[PBEsol+SOC] Co3HoB2 [P6/mmm], uniaxial [11-20] strain of +3%, laterally clamped: maximum local spin moment = 3.563 Bohr magnetons [measured: unstrained Co3HoB2 (phase not stated): ordered moment 5.08 μB (for Ho, 4.5 K, neutron diffraction)]
[PBEsol] V2MgO5 [Cmcm], at 12 GPa (remark: doubtful: the result may have an error that comes from the set-up or the analysis): maximum local spin moment = 0.660 Bohr magnetons
[PBEsol+U] Mo2MnMgO8 [P2], +0.5% (010) biaxial strain: maximum local spin moment = 4.553 Bohr magnetons
[r2SCAN] ReCs2F6 [P-3m1], +1.5% (0001) biaxial strain: maximum local spin moment = 2.569 Bohr magnetons, strain energy = 0.773 meV atom⁻¹, average in-plane stress (tensile positive) = 0.694 GPa
[r²SCANh] FeInF6 [P-1]: maximum local spin moment = 4.358 Bohr magnetons
[LDA] AlCr2 [P-3m1], ++− spin pattern: maximum local spin moment = 0.000 Bohr magnetons [measured: AlCr2 (I4/mmm): ordered moment 0.9 μB (for Cr, neutron diffraction)]
[PBEsol] HgCr2N [Pmmn] (remark: doubtful): maximum local spin moment = 2.090 Bohr magnetons
[r2SCAN] PtNiF6 [R-3], -0.75% (10-10) biaxial strain: maximum local spin moment = 1.733 Bohr magnetons, strain energy = 0.423 meV atom⁻¹, average in-plane stress (tensile positive) = -0.753 GPa